| Compound | Space group | Theory | Result |
|---|---|---|---|
| In3Al4AsBi6 | R3m | r²SCAN | cell volume (hexagonal axes, 42 atoms) 1403 Å³ |
| LaPdAl4Ge2 | R-3m | r²SCAN | cell volume (hexagonal axes, Z = 3) 490.3 Å³; volume per atom 20.43 Å³ |
| ZnCd4SSe2Te2 | Cm | PET-OMat-S (machine-learned potential) | cell volume 600.6 Å³; number of formula units Z 2 |
| Ag2InBS4 | I-4 | r²SCAN | cell volume 322.9 Å³; number of atoms in the cell 16 |
| Ga2Al2AsSb3 | R3m | PET-OMat-S (machine-learned potential) | cell volume (hexagonal axes) 681.7 Å³; number of formula units Z 3; volume per atom 28.40 Å³ |
| AlB2 | P6/mmm | r²SCAN | cell volume (Z = 1) 25.29 Å³; volume per atom 8.430 Å³ |
| YAl2Ge2 | P-3m1 | GGA-PBE | cell volume 105.3 Å³; number of formula units Z 1 |
| GaNbO4 | C2/m | GGA-PBEsol | cell volume 298.8 Å³; number of atoms in the cell 24; volume per atom 12.45 Å³ |
| K7Ca8Bi8MgCl48 | P1 | HSEsol | cell volume (Z = 1) 2242 Å³ |
| ordered Pt5Se0.5S3.5 | P1 | GGA-PBEsol | cell volume (18 atoms) 300.6 Å³ |
| IrPdNi2Si2Ge2 | Pm | PET-OMat-S (machine-learned potential) | cell volume (Z = 1) 114.7 Å³ |
| Zr3Ni2Zn9 | Immm | r²SCAN | cell volume (Z = 2) 424.8 Å³ |
| UIrGe | Pnma | r²SCAN | cell volume (12 atoms) 228.4 Å³ |
| V4Mo3Ru2 | P-3m1 | AM05 | cell volume (Z = 1) 124.0 Å³ |
| γ-AgI | - | GGA-PBEsol | cell volume (8 atoms) 268.1 Å³ |
| Ag2GeSeS2 | Cc | r²SCAN | cell volume (Z = 4) 560.6 Å³ |